Compound & Symmetry & Case & Method & Result \\
\hline
Ca3Mn2Si4O14 & C2/c & at 300 K & r2SCAN+U & cubic forces at classical thermal displacements percent of harmonic 14; four phonon percent of heat carrying phonons scattering 18; tunnelling percent of conductivity 37 \\
Hf4IrCu & P4/mmm & - & r2SCAN & interband ε2 (3 eV) 16; interband ε2 (5 eV) 11 \\
CrPS & P2$_{1}$3, no. 198 & - & HSE06 & theoretical band gap 2.21 eV \\
Hf$_{x}$Zr$_{1-x}$Se$_{3}$ (x = 0.5) & P2$_{1}$/m, no. 11 & random substitutional alloy & r2SCAN+rVV10 & mean nearest neighbour distances (Hf–Se) 2.76 Å; mean nearest neighbour distances (Zr–Se) 2.78 Å \\
SrGaN & P4/nmm, no. 129 & uniaxial ε_[100] = -3%, ε$_{⊥}$ = 0 & r2SCAN & lowest optical phonon at the zone centre (negative if imaginary) 60.58 cm⁻¹ \\
SrAuF5 & P-1 & - & SevenNet-0 (machine-learned potential) & lowest optical phonon at the zone centre (negative if imaginary) 46.38 cm⁻¹ \\
Cs$_{4}$Si$_{2}$As$_{3}$P & Cm, no. 8 & - & r2SCAN & mean electronic relative permittivity 5.402; long-wavelength refractive index (mean over directions) 2.324 \\
spinel CoCr$_{2}$O$_{4}$(100) surface & Fd$\bar{3}$m, no. 227 & - & r2SCAN+U & work function 4.27 eV \\
CsAgCuCl4 & P21/m & - & r2SCAN+U+rVV10 & mean Bader charge (Cs) 0.88 e; mean Bader charge (Ag) 0.65 e; mean Bader charge (Cu) 0.92 e; mean Bader charge (Cl) -0.61 e \\
Ag$_{2}$PO$_{3}$F & C2/c, no. 15 & C$_{O}$ defect, Wyck. 8f, x/a = 0.18, y/b = 0.34, z/c = 0.32 & r2SCAN with HSE06 band edges & zero phonon line (electron capture at charge +1) 1.69 eV; relaxation energy (electron capture at charge +1) 0.42 eV; mean phonon energy (electron capture at charge +1) 56 meV; classical barrier to nonradiative capture (electron capture at charge +1) 0.96 eV; emission peak if radiative (electron capture at charge +1) 1.27 eV; emission width at 300 K (electron capture at charge +1) 0.41 eV \\
Sr$_{2}$CaBiO$_{6}$ & C2/m, no. 12 & - & r2SCAN & volume 15.3 Å³ per atom \\
RhIr$_{5}$Ga$_{6}$ & Cmmm, no. 65 & - & r2SCAN & interband ε2 (3 eV) 13; interband ε2 (5 eV) 6.2 \\